At the r2SCAN+rVV10 level, HSe₂Ta (R3m) shows an electron effective mass m* of 0.62 m_0.
According to r2SCAN+U, Ag₂HNi₃O₁₂P₃ (Ima2) has an electron effective mass m* of 0.54 m_0.
According to DFT-r2SCAN, Al₂As₂GaSb (P1) has an electron effective mass m* of 0.11 m_0.
According to DFT-r2SCAN, CuS₂SeTlZr (Cmcm) has an electron effective mass m* of 0.88 m_0.
According to r2SCAN+rVV10, Ag₂Cl₈RuTl (P2/m) has an electron effective mass m* of 15.00 m_0.
According to HSE12s, C₂H₆Zn (P2₁/c) (external pressure of 2 GPa) has an electron effective mass m* of 0.94 m_0.
According to DFT-r2SCAN, GeHf₃O₈ (P4̄3m) has an electron effective mass m* of 1.70 m_0.
At the DFT-r2SCAN level, Cu₂O₂SSeY₂ (P4mm) shows an electron effective mass m* of 0.38 m_0.
According to r2SCAN+rVV10, Cl₄Cs₂F₂Os (I4/mmm) has an electron effective mass m* of 41.00 m_0.
According to DFT-r2SCAN, O₃SbSc (C2/c) has an electron effective mass m* of 0.74 m_0.
At the DFT-PBEsol level, KNaRbSb (F4̄3m) shows an electron effective mass m* of 0.09 m_0.
According to AK13, Li2AcBS4 (I-42m) has an electron effective mass m* of 0.55 m_0.
At the TASK level, BaBi₂S₆ (P3̄1m) shows an electron effective mass m* of 0.82 m_0.
According to r2SCAN+rVV10, ordered RbK₀.₅Li₀.₅Te (Ibam) has an electron effective mass m* of 0.28 m_0.
At the r2SCAN+rVV10 level, C₉H₂₇Si₃Sn (R32) shows an electron effective mass m* of 0.85 m_0.
At the DFT-r2SCAN level, F₃K₂Tl (C2/m) shows an electron effective mass m* of 0.95 m_0.